formula; space group; system; observed; functional; result
nickel manganese germanide (Ni₂MnGe); Pmmn; -; -; DFT (r2SCAN); "ρ_calc 8.48 g/cc; energy above the lowest-energy combination of other phases 15 meV/atom; energy of cohesion 4.39 eV per atom; total density of states (TDOS) at EF 0.46 per eV per atom"
Cu3Au-type InPt₃; -; -; density = 18.33 g/cm³ (yixunite, given as specific gravity), a = 3.992 Å (L1_2); DFT (PBEsol); "ρ_calc 18.26 g/cc; average nearest-neighbor distance 2.823 Å; unit cell dimension a 3.993 Å; ⟨dNN⟩ (In site, 12-fold coordination) 2.823 Å"
CrF₄ (chromium(IV) fluoride); I4₁md; -; CrF4 (amorphous): density = 2.89 g/cm³; DFT (r2SCAN); "ρ_calc 3.56 g/cc; energy above the lowest-energy combination of other phases 11 meV/atom; energy of cohesion 4.09 eV per atom"
jalpaite (Ag₃CuS₂); -; -; density = 6.78 g/cm³ (jalpaite, X-ray density); DFT (r2SCAN); "ρ_calc 6.82 g/cc; energy above the lowest-energy combination of other phases 31 meV/atom; energy of cohesion 3.20 eV per atom"
tantalum manganese silicide (TaMnSi); P6̄2m; spin-unpolarized; -; DFT (PBE); "ρ_calc 10.69 g/cc; energy of cohesion 6.06 eV per atom; total density of states (TDOS) at EF 1.04 per eV per atom"
Na₃Sc₃Te₂Se₄; R3m; -; -; DFT (r2SCAN); "ρ_calc 4.29 g/cc; energy above the lowest-energy combination of other phases 22 meV/atom; energy of cohesion 4.18 eV per atom"
lutetium silver oxide (Lu₄Ag₄O₉); Pm; -; -; DFT (r2SCAN); "ρ_calc 8.47 g/cc; energy above the lowest-energy combination of other phases 53 meV/atom; energy of cohesion 5.48 eV per atom"
(H2O2)(Cl2)2; P21/c; -; -; r2SCAN+D3; ρ_calc 1.96 g/cc
Be2NiN2; P-3m1; -; -; DFT (PBE); "ρ_calc 4.42 g/cc; energy above the lowest-energy combination of other phases 220 meV/atom; energy of cohesion 5.04 eV per atom; total density of states (TDOS) at EF 0.30 per eV per atom"
tetragonal scheelite bismuth vanadium tetraoxide; -; spin-unpolarized; BiVO4 (pucherite, Pbcn): density = 6.69 g/cm³; r2SCAN+rVV10; "ρ_calc 7.13 g/cc; energy of cohesion 5.32 eV per atom"
Ti-Cu compound Ti₄Cu₃; P6/mmm; -; -; DFT (r2SCAN); "ρ_calc 6.28 g/cc; energy above the lowest-energy combination of other phases 69 meV/atom; energy of cohesion 4.41 eV per atom; total density of states (TDOS) at EF 1.35 per eV per atom"
manganese cobalt indium germanide (Mn₄Co₈InGe₃); Pm3̄m; -; -; DFT (r2SCAN); "ρ_calc 8.94 g/cc; energy of cohesion 4.24 eV per atom; total density of states (TDOS) at EF 0.41 per eV per atom"
U-Pt-Sn compound UPt₂Sn; P6₃/mmc; -; -; DFT (PBE); "ρ_calc 14.93 g/cc; energy above the lowest-energy combination of other phases 13 meV/atom; energy of cohesion 5.73 eV per atom; total density of states (TDOS) at EF 1.21 per eV per atom"
sodium dysprosium indium selenide (Na₂DyInSe₄); R3̄m; -; -; r2SCAN+rVV10; "ρ_calc 5.45 g/cc; energy above the lowest-energy combination of other phases 4 meV/atom"
Tl₃BO₃ (thallium(I) orthoborate); P6₃/m; -; -; DFT (PBE); "ρ_calc 7.42 g/cc; energy above the lowest-energy combination of other phases -44 meV/atom; energy of cohesion 4.43 eV per atom"
CdZr(BO₃)₂; P312; -; -; r2SCAN+rVV10; "ρ_calc 4.85 g/cc; energy of cohesion 6.42 eV per atom"